## Ir1 La3 Pd1 [#12]
r²SCAN results
worst-axis ρ0λ: 29.2 ×10⁻¹⁶ Ω m²

## Cd31 S8 Se24 Sn1(100) surface [#8]
r²SCAN results
surface energy γ: 0.32 J m-2

## Ba3 Li1 O6 Ru1 [#167]
r²SCAN results
E(VB) − E(VB−1) in the spin channel of the valence-band maximum: 0.00 eV

## Au3 Ga4 Ir1 La2 [#115]
r²SCAN results
Im ε_inter at ħω = 0.5 eV: 91
Im ε_inter at ħω = 0.75 eV: 61
Im ε_inter at ħω = 1 eV: 35
Im ε_inter at ħω = 1.25 eV: 25
Im ε_inter at ħω = 1.5 eV: 19
Im ε_inter at ħω = 2 eV: 18

## Li6 Nb2 O7 [#2], holes
r2SCAN+SOC results
remark: The undoped crystal's own electrons and holes change the coefficient by 10 μV/K or more up to 10¹⁹ per cm³ at 600 K and up to 10²⁰ at 900 K, and the second set's often at heavier doping and lower temperature too. Those values hang on the gap, and on giving electrons and holes the same relaxation time. r2SCAN usually makes a gap too narrow. HSE06 gives these bands a gap of 1.28 eV
S (300 K, doping 1e+18 cm⁻³): 668 uV/K
S (300 K, doping 1e+19 cm⁻³): 471 uV/K
S (300 K, doping 1e+20 cm⁻³): 274 uV/K
S (300 K, doping 1e+21 cm⁻³): 98 uV/K

## 3R-AgNiO2 [R-3m]
r2SCAN+U results
dω/dP of the highest-frequency phonon: 5.6 cm-1/GPa
mode gamma of the highest-energy phonon: 1.40
minimum Grüneisen coefficient of vibrational modes with wavenumbers of at least 50 cm-1: -0.5
bulk modulus: 147 GPa

## Al1 Na1 O6 Pb2 [#146]
MACE-MPA-0 (machine-learned potential) results
volume: 12.8 Å^3/atom

## As2 Co2 Nd1 [#139]
r²SCAN results
plasma frequency: 4.17 eV
√⟨v_F²⟩: 5.40 ×10⁵ m/s
product of resistivity and mean free path: 16.0 ×10⁻¹⁶ Ω m²
lowest plasma frequency ωp: 3.77 eV
largest principal plasma frequency: 4.89 eV
product of resistivity and electron mean free path along the most favourable axis: 11.6 ×10⁻¹⁶ Ω m²